With r²SCAN, we obtain for a neutral O vacancy in Al10Ge2O19 [Cmc21] (site 4a at 0 0.1 0.76, O-rich) a formation energy before relaxation of 4.65 eV and a Δμ_tot of 0.0 μB.
With r²SCAN, we obtain for a neutral carbon vacancy (VC) in Al2 C2 Ca1 [P-3m1] (in the carbon-rich limit) a formation energy before relaxation of 3.42 eV.
With r²SCAN, we obtain for a neutral scandium vacancy (VSc) in O2 S1 Sc2 [P6_3/mmc] (in the scandium-rich limit) a formation energy before relaxation of 12.29 eV.
Calculations on a neutral Nb vacancy in BiNbO4 [Pnna] (Nb-rich) with r²SCAN yield a formation energy before relaxation of 19.49 eV and a Δμ_tot of 1 μB.
With r²SCAN, we obtain for a neutral calcium vacancy (VCa) in Ca2 Ge1 [Pnma] (4c position, (x, y, z) = (0.15, 0.25, 0.58), calcium-rich environment) a formation energy before relaxation of 2.95 eV and a Δμ_tot of 0.0 μB.
With r²SCAN, we obtain for a neutral phosphorus vacancy (VP) in Al4 Cd1 P4 Se1 [R3m] (Wyckoff 3a, (x, y, z) = (0, 0, 0.05), P-rich chemical potentials) a formation energy before relaxation of 4.83 eV and a Δμ_tot of 1 μB.
Calculations on a neutral iridium vacancy (VIr) in Ca5 Ir3 O12 [P-62m] (in the iridium-rich limit) with r²SCAN yield a formation energy before relaxation of 8.62 eV.
Calculations on a neutral silver vacancy (VAg) in Ag1 Pd4 Sc5 [P4/mmm] (in the silver-rich limit) with r²SCAN yield a formation energy before relaxation of 1.33 eV.
With r²SCAN, we obtain for a neutral Al vacancy in AlSiCN [P3m1] (Al-rich) a formation energy before relaxation of 9.06 eV and a Δμ_tot of 3 μB.
Calculations on a neutral niobium vacancy (VNb) in Ba3 Nb16 O23 [Cmmm] (Wyck. 4h, x/a = 0.33, y/b = 0, z/c = 0.5, Nb-rich chemical potentials) with r²SCAN yield a formation energy before relaxation of 3.01 eV and a Δμ_tot of 0.0 μB.
With r²SCAN, we obtain for a neutral silicon vacancy (VSi) in Co9 Si2 Y1 [I4_1/amd] (in the silicon-rich limit) a formation energy before relaxation of 3.18 eV and a Δμ_tot of 3.4 μB.
Calculations on a neutral zirconium vacancy (VZr) in O1 Pd2 Zr4 [Fd-3m] (48f site at (0.44, 0.12, 0.12), Zr-rich conditions) with r²SCAN yield a formation energy before relaxation of 2.37 eV.